With r2SCAN, we obtain for Pd3SnO8 [Pm] an incompressibility of 159 GPa. With r2SCAN+rVV10, we obtain for SrBi4S7 (strontium bismuth sulfide) [#8] a m_h* along b of 0.69 m_0, a m_h* (7° from a*) of 0.91 m_0 and a hole effective mass at 7° from the c axis of 1.3 m_0. With r2SCAN, we obtain for Ti2NbPtN (titanium niobium platinum nitride) [#123] a Ti-3d N(E_F) per eV per Ti atom of 0.83, a Nb-4d N(E_F) per eV per Nb atom of 0.67, a Pt-5d N(E_F) per eV per Pt atom of 0.30 and a N-2p N(E_F) per eV per N atom of 0.035. Calculations on BaHfBr6 (barium hafnium bromide) [#12] with r2SCAN+rVV10 yield a formation energy of -1.89 eV per atom.